Simulation summary

r²SCAN gives Li2PaNpO6 (No. 148) a V_zz at the Li nucleus of 0.26 ×10²¹ V/m², an EFG asymmetry parameter η at the Li site of 0.00, a magnitude of C_Q(Li) of 0.248 MHz, a highest nuclear quadrupole resonance frequency of lithium of 0.124 MHz, a V_zz at the O nucleus of 1.57 ×10²¹ V/m² and an EFG asymmetry parameter η at the O site of 0.14.